Calculated properties

amorphous SiBON (23.7 at.% Si, 17.1 at.% B, 31.4 at.% O and 27.8 at.% N)
functional: r2SCAN+rVV10
remark: a learned potential made the glass
electronic dielectric constant εel: 2.88
ε_static: 5.28